Simulation summary

monoclinic CdCu2O3SeSi [#8] / HSE (remark: doubtful) / calculated band gap: 0.61 eV